DFT (r2SCAN) gives TaPt6Cu5 (space group Cmmm, no. 65) a cell volume V of 334.8 Å³ and a number of atoms in the cell of 24.
r²SCAN+rVV10 predicts that Lu2PClF (space group P-3m1, no. 164) has a conventional cell volume of 194.9 Å³ and a number of atoms in the cell of 10.
BEEF-vdW predicts that Rb2CdZnBi2 (space group P-6m2) has a unit cell volume of 249.5 Å³ and a number of formula units Z of 1.
hybrid DFT (HSE06) predicts that YHfN2 (space group R-3m, no. 166) has a unit cell volume (hexagonal axes) of 153.5 Å³ and a number of atoms in the cell of 12.
PET-OMat-S (machine-learned potential) predicts that TiAl3 (space group P4/mmm, no. 123) has a volume of the conventional unit cell (4 atoms) of 65.96 Å³.
vdW-DF2 gives Cd6ZrO8 (space group Fm-3m) a conventional cell volume (Z = 4) of 919.9 Å³ and a volume per atom of 15.33 Å³.
DFT-LDA gives B1 YN a cell volume V of 112.4 Å³ and a number of atoms in the cell of 8.
MACE-MPA-0 (machine-learned potential) predicts that SrCaPI (space group Pmm2, no. 25) has a unit-cell volume (4 atoms) of 172.5 Å³.